First-principles data

| Formula | Space group | Method | Result |
|---|---|---|---|
| K$_2$HAt | #62 | r²SCAN+rVV10 | field gradient Vzz (H) 0.034 ×10²¹ V/m²; field gradient's asymmetry (H) 0.24; quadrupole coupling size (H) 0.0023 MHz; highest NQR line (H) 0.0019 MHz; field gradient Vzz (At) -5.38 ×10²¹ V/m²; field gradient's asymmetry (At) 0.37 |
| NpP2O6F2 | C2/m | r²SCAN+rVV10 | field gradient Vzz (P) 5.73 ×10²¹ V/m²; field gradient's asymmetry (P) 0.00; field gradient Vzz (F) 17.3 ×10²¹ V/m²; field gradient's asymmetry (F) 0.03 |
| Zn$_5$Pt$_2$Y | #71 | DFT (r2SCAN) | field gradient Vzz (Y) 12.8 ×10²¹ V/m²; field gradient's asymmetry (Y) 0.06 |
| Y2CoAl4Si2 | I4/mmm | DFT (r2SCAN) | field gradient Vzz (Al) 3.73 ×10²¹ V/m²; field gradient's asymmetry (Al) 0.84; quadrupole coupling size (Al) 13.2 MHz; highest NQR line (Al) 3.59 MHz; field gradient Vzz (Si) 0.17 ×10²¹ V/m²; field gradient's asymmetry (Si) 0.00 |
| TiMnO$_4$ | #66 | r²SCAN+U | field gradient Vzz (Mn) 1.45 ×10²¹ V/m²; field gradient's asymmetry (Mn) 0.52; quadrupole coupling size (Mn) 11.6 MHz; highest NQR line (Mn) 3.32 MHz; field gradient Vzz (Ti) 4.51 ×10²¹ V/m²; field gradient's asymmetry (Ti) 0.64 |
| Al2AsS4 | P4/nnc | DFT (r2SCAN) | field gradient Vzz (As) -22.7 ×10²¹ V/m²; field gradient's asymmetry (As) 0.00; quadrupole coupling size (As) 171 MHz; highest NQR line (As) 85.3 MHz; field gradient Vzz (S) -5.25 ×10²¹ V/m²; field gradient's asymmetry (S) 0.85 |
| Ga$_3$CuRh$_4$ | #47 | DFT (r2SCAN) | field gradient Vzz (Cu) -1.35 ×10²¹ V/m²; field gradient's asymmetry (Cu) 0.43; quadrupole coupling size (Cu) 7.21 MHz; highest NQR line (Cu) 3.71 MHz |
| Sn$_2$Zr$_3$Se$_8$ | #12 | r²SCAN+rVV10 | field gradient Vzz (Sn) 8.23 ×10²¹ V/m²; field gradient's asymmetry (Sn) 0.41 |
| trirhenium nonabromide (ReBr$_3$) | #166 | r²SCAN+rVV10 | field gradient Vzz (Re) -9.91 ×10²¹ V/m²; field gradient's asymmetry (Re) 0.84; quadrupole coupling size (Re) 465 MHz; highest NQR line (Re) 126 MHz |
| HfZrSi4 | Amm2 | DFT (r2SCAN) | field gradient Vzz (Hf) 2.22 ×10²¹ V/m²; field gradient's asymmetry (Hf) 0.01; quadrupole coupling size (Hf) 181 MHz; highest NQR line (Hf) 38.7 MHz; field gradient Vzz (Zr) -1.11 ×10²¹ V/m²; field gradient's asymmetry (Zr) 0.06 |
| Sc2MnPd5 | Pbam | DFT (r2SCAN) | field gradient Vzz (Sc) -0.59 ×10²¹ V/m²; field gradient's asymmetry (Sc) 0.48; quadrupole coupling size (Sc) 3.14 MHz; highest NQR line (Sc) 0.656 MHz; field gradient Vzz (Mn) 2.90 ×10²¹ V/m²; field gradient's asymmetry (Mn) 0.46 |
| CoBiS | #198 | DFT (r2SCAN) | field gradient Vzz (Bi) 104 ×10²¹ V/m²; field gradient's asymmetry (Bi) 0.00; quadrupole coupling size (Bi) 1059 MHz; highest NQR line (Bi) 176 MHz; field gradient Vzz (Co) -1.65 ×10²¹ V/m²; field gradient's asymmetry (Co) 0.00 |